Calculated properties

monoclinic LaSc5Sb6 (space group C2/m, #12); r²SCAN+rVV10; ρλ product along the least favorable axis 59.7 ×10⁻¹⁶ Ω m²
RbLi2CuSe2 (space group I4mm); GGA-PBEsol; harmonic mean of the directional hole effective masses 0.949 mₑ; c11 43.29 GPa; c12 10.59 GPa; c13 21.56 GPa; c33 57.72 GPa
rhombohedral HgInPSe (space group R3m, #160), conduction electrons; r²SCAN+SOC (remark: The undoped crystal's own electrons and holes change the coefficient by 10 μV/K or more up to 10¹⁸ per cm³ at 600 K and up to 10¹⁸ at 900 K, and the second set's often at heavier doping and lower temperature too. Those values hang on the gap, and on giving electrons and holes the same relaxation time. r2SCAN usually makes a gap too narrow. HSE06 gives these bands a gap of 0.55 eV); Seebeck coefficient at 300 K and a carrier concentration of 1e+18 cm⁻³ -111 μV/K; Seebeck coefficient at 300 K and a carrier concentration of 1e+19 cm⁻³ -41 μV/K
tetragonal ordered LaCd0.5Zn0.5AsO (space group P-4m2, #115); MACE-MPA-0 (machine-learned potential); c44 27.95 GPa; VRH Poisson's ratio 0.312; polycrystalline longitudinal sound velocity 4.172 km/s; transverse elastic wave velocity in the polycrystal 2.179 km/s; elastic Debye temperature θ_D 268.7 K
(NO2)PF6 (space group Cmmm); HSE; calculated E_g (direct) 5.63 eV; calculated fundamental gap including spin–orbit effects 5.57 eV
orthorhombic CsPuSbO6 (space group Imma, #74); r²SCAN; formation energy relative to the convex hull 40 meV atom⁻¹; E_coh 4.77 eV per atom; crystal density 6.49 g/cm³; formation energy E_f calculated with spin–orbit coupling (SOC) -2.208 eV per atom
monoclinic MgSiAsP (space group Cc, #9), (010) surface; r²SCAN+rVV10; surface ionization potential (IP) 5.61 eV
orthorhombic Cs2Sb (space group Pnma, #62); r²SCAN+rVV10; Sb–Sb nearest-neighbor distance 2.91 angstrom; NN Cs–Sb separation 3.61 angstrom; Cs–Cs nearest-neighbor distance 3.73 angstrom
orthorhombic ordered Li0.5Na0.5TaS3 (space group Amm2, #38); GGA-PBEsol; E_f -0.85 eV per atom
RbZnP (space group P4/nmm); HSE; calculated min. direct gap 0.868 eV
Sc3Fe2Si3 (space group Cmcm); r²SCAN; intraband plasma frequency 1.92 eV; Fermi-surface rms average of v_F 2.55 ×10⁵ m/s; electrical resistivity times electron MFP 34.7 ×10⁻¹⁶ Ω m²; minimum unscreened plasma frequency 0.82 eV; plasma frequency along the direction where it is highest 2.74 eV; ρλ along the most favorable axis 17.8 ×10⁻¹⁶ Ω m²
triclinic C26H22N2O10S2 (space group P-1, #2); r²SCAN+rVV10; average electron effective mass 28.00 mₑ